{"formula": "Ba2NbN3", "sg": "C2/c", "case": "at 600 K", "xc": "r2SCAN", "lattice thermal conductivity (k_L) [W m⁻¹ K⁻¹]": 1.2, "isotopically pure lattice thermal conductivity [W m⁻¹ K⁻¹]": 1.2, "lattice thermal conductivity of a polycrystal with 100 nm grains [W m⁻¹ K⁻¹]": 1.0, "lattice thermal diffusivity [mm²/s]": 0.60, "isochoric volumetric heat capacity [MJ/(m³ K)]": 1.94, "anharmonic linewidth/frequency (heat-capacity-weighted, %)": 6.2}
{"formula": "Rh2Ni2TiHf2As4", "sg": "Pm, monoclinic", "case": "at T = 300 K", "xc": "r2SCAN", "remark": "metallic, and in good metals electrons carry most of the heat; the lattice part leaves out scattering by electrons, so may be too high", "lattice thermal conductivity (k_L) [W m⁻¹ K⁻¹]": 4.0, "isotopically pure lattice thermal conductivity [W m⁻¹ K⁻¹]": 4.0, "lattice thermal conductivity of a polycrystal with 100 nm grains [W m⁻¹ K⁻¹]": 2.5, "lattice thermal diffusivity [mm²/s]": 1.6, "isochoric volumetric heat capacity [MJ/(m³ K)]": 2.42, "anharmonic linewidth/frequency (heat-capacity-weighted, %)": 1.4}